CrPt5 (space group #8) by PET-OMat-S (machine-learned potential) -> unit cell volume 182.6 Å³, number of atoms in the cell 12
wurtzite GaP by DFT (PBEsol) -> unit cell volume 80.60 Å³, number of atoms in the cell 4
Pd6Au5As (space group Cmmm) by DFT (r2SCAN) -> cell volume V 786.7 Å³, number of formula units Z 4, volume per atom 16.39 Å³
Ca3SnS4 (space group Pm-3m) by DFT (r2SCAN) -> unit cell volume 188.4 Å³, number of formula units Z 1